YKS₂ (R-3m) was studied in revPBE, where its cell volume (hexagonal axes) equals 324.5 Å³ and its number of atoms in the cell equals 12.
Within PET-OMat-S (machine-learned potential), Al₂GaSb₂As (P3m1) is found to have a cell volume of 168.9 Å³, a number of atoms in the cell of 6 and a volume per atom of 28.16 Å³.
rhombohedral double perovskite IrLaBa₂O₆ was studied in CHGNet 0.3.0 (machine-learned potential), where its cell volume (hexagonal axes) equals 485.3 Å³ and its number of atoms in the cell equals 30.
HfSn2O6 (P-31m) was studied in DFT-LDA, where its cell volume (Z = 1) equals 107.2 Å³.